Computed values

Crystal, Space group, Method, Formation energy [eV per atom]
Ag2Nb3O7F3, Cc, r2SCAN+rVV10, -2.49